Within PBE0, CsRb2LiF4 (#44) is found to have a unit-cell volume of 332.0 Å³ and a number of formula units Z of 2.